First-principles data

With r2SCAN+U, we obtain for monoclinic TaFePb$_2$O$_6$ (C2) a mass per unit volume of 8.69 g/cc, a ΔE vs. competing phases of 189 meV/atom and a density of states at the Fermi level of 0.10 per eV per atom. With r2SCAN+rVV10, we obtain for orthorhombic ClO$_2$IrF$_6$ (Pmmn) a mass per unit volume of 4.31 g/cc, a ΔE vs. competing phases of 45 meV/atom and a cohesive energy of the solid of 3.14 eV/atom. With r²SCAN, we obtain for tetragonal Th$_5$SbTe$_4$ (I4/m) a mass per unit volume of 9.38 g/cc, a ΔE vs. competing phases of 55 meV/atom, a cohesive energy of the solid of 5.29 eV/atom and a density of states at the Fermi level of 0.84 per eV per atom. With r²SCAN, we obtain for triclinic Al$_5$K$_2$Sb$_3$O$_{16}$ (P1) a mass per unit volume of 4.75 g/cc, a ΔE vs. competing phases of 11 meV/atom and a cohesive energy of the solid of 5.28 eV/atom. With r²SCAN, we obtain for hexagonal RhMg$_3$ (P6$_3$/mmc) a mass per unit volume of 4.19 g/cc, a ΔE vs. competing phases of 46 meV/atom, a cohesive energy of the solid of 2.94 eV/atom and a density of states at the Fermi level of 0.36 per eV per atom. With r²SCAN, we obtain for Lu2In2Zr3O12 (P1) a mass per unit volume of 7.30 g/cc, a ΔE vs. competing phases of 42 meV/atom and a cohesive energy of the solid of 6.64 eV/atom. Calculations on cubic NbCuBa$_2$O$_6$ (Fm-3m) with r²SCAN yield a mass per unit volume of 6.68 g/cc and a cohesive energy of the solid of 5.68 eV/atom. When VScO4 (I41/amd) is measured, the density is 3600 kg/m³. Calculations on zircon-type VScO$_4$ with GGA-PBE yield a mass per unit volume of 3.69 g/cc, a ΔE vs. competing phases of -66 meV/atom and a cohesive energy of the solid of 6.55 eV/atom. In experiments on BaB4O7 (monoclinic, P21/c), the density is 3.57 g/cm³ (single crystal). With r²SCAN, we obtain for BaB4O7 (P21212) a mass per unit volume of 4.57 g/cc, a ΔE vs. competing phases of 14 meV/atom and a cohesive energy of the solid of 6.68 eV/atom. Calculations on tetragonal SmAu2Ge2 (samarium gold germanide) (P4/nmm, tetragonal) with r²SCAN yield a mass per unit volume of 11.27 g/cc and a density of states at the Fermi level of 0.32 per eV per atom. With GGA-PBE, we obtain for tetragonal Bi$_4$Zn$_3$MgBa$_2$ (P-4m2) a mass per unit volume of 7.19 g/cc, a ΔE vs. competing phases of 48 meV/atom, a cohesive energy of the solid of 2.30 eV/atom and a density of states at the Fermi level of 0.116 per eV per atom. With r²SCAN, we obtain for orthorhombic Hg$_2$GeSiO$_6$ (Pmn2$_1$) a mass per unit volume of 6.83 g/cc, a ΔE vs. competing phases of 50 meV/atom and a cohesive energy of the solid of 4.21 eV/atom. With r²SCAN, we obtain for hexagonal Rh$_3$Ni$_3$TiB$_3$ (P6$_3$mc) a mass per unit volume of 8.78 g/cc, a ΔE vs. competing phases of 43 meV/atom, a cohesive energy of the solid of 5.83 eV/atom and a density of states at the Fermi level of 0.59 per eV per atom. Calculations on CuV2O6 (P-1) with r²SCAN yield a mass per unit volume of 3.93 g/cc, a ΔE vs. competing phases of -14 meV/atom and a cohesive energy of the solid of 5.49 eV/atom. Experimentally, NaBePO4 (beryllonite, P21/c) has a density of 2.85 g/cm³. Calculations on tetragonal NaBePO4 (sodium beryllium phosphate) (I-4, tetragonal) with r²SCAN yield a mass per unit volume of 2.71 g/cc, a ΔE vs. competing phases of 11 meV/atom and a cohesive energy of the solid of 5.47 eV/atom. Calculations on Cs2AgNiF6 (Cmmm) with r2SCAN+U yield a mass per unit volume of 5.57 g/cc and a ΔE vs. competing phases of 24 meV/atom. With r2SCAN+rVV10, we obtain for orthorhombic Ga$_3$Sr (Cmcm) a mass per unit volume of 5.56 g/cc, a ΔE vs. competing phases of 0 meV/atom, a cohesive energy of the solid of 3.29 eV/atom and a density of states at the Fermi level of 0.28 per eV per atom. Calculations on Pt3CuAl8 (Pm-3m) with r²SCAN yield a mass per unit volume of 7.11 g/cc, a ΔE vs. competing phases of 4 meV/atom, a cohesive energy of the solid of 4.91 eV/atom and a density of states at the Fermi level of 0.37 per eV per atom. With r²SCAN, we obtain for tetragonal SnYb$_2$H$_2$ (I4/mmm) a mass per unit volume of 8.82 g/cc, a ΔE vs. competing phases of -69 meV/atom, a cohesive energy of the solid of 3.19 eV/atom and a density of states at the Fermi level of 1.56 per eV per atom. Experimentally, As2O3 (amorphous) has a density of 3738 kg/m³ (298 K). Experimentally, As2O3 (phase not stated) has a cohesive energy of 4.16 eV per atom (heats of formation). With r2SCAN+rVV10, we obtain for As2O3 (Fdd2) a mass per unit volume of 4.03 g/cc and a cohesive energy of the solid of 4.18 eV/atom. Experimentally, AlH3 (R-3c) has a density of 1.48 g/cm³ and a cohesive energy of 2.67 eV per atom. With r²SCAN, we obtain for AlH3 (Fd-3m) a mass per unit volume of 1.09 g/cc, a ΔE vs. competing phases of 10 meV/atom and a cohesive energy of the solid of 2.71 eV/atom. Experiment gives SrSe (Fm-3m) a density of 4.54 g/cm³ and a = 6.226 Å (B1). With GGA-PBEsol, we obtain for rock-salt SrSe (Fm-3m) a mass per unit volume of 4.629 g/cc, an average nearest-neighbor distance ⟨d$_{NN}$⟩ of 3.103 angstrom, a lattice parameter a of 6.206 angstrom and an avg. NN distance at the Se site (6 neighbors) of 3.103 angstrom. Calculations on CsNa2Pb2Cl7 (P4/mmm) with r²SCAN yield a mass per unit volume of 3.78 g/cc, a ΔE vs. competing phases of 57 meV/atom and a cohesive energy of the solid of 3.20 eV/atom. Calculations on orthorhombic IrNa$_2$O$_4$ (Pbam) with r2SCAN+rVV10 yield a mass per unit volume of 6.05 g/cc, a ΔE vs. competing phases of -7 meV/atom, a cohesive energy of the solid of 4.34 eV/atom and a density of states at the Fermi level of 0.56 per eV per atom.